DFT results

crystal  symmetry  case  theory  result
orthorhombic ordered Mg0.5Zn0.5S0.25Te0.75  Pmm2  -  DFT (r2SCAN)  maximum first-shell S–neighbour separation r_max 2.473 Å
orthorhombic In2GeS  Pmn21  -  DFT (r2SCAN)  maximum first-shell S–neighbour separation r_max 2.707 Å
monoclinic AgCNS  -  uniaxial [100] strain of +1.5%  DFT (r2SCAN)  maximum first-shell S–neighbour separation r_max 1.639 Å; average transverse strain -0.567 %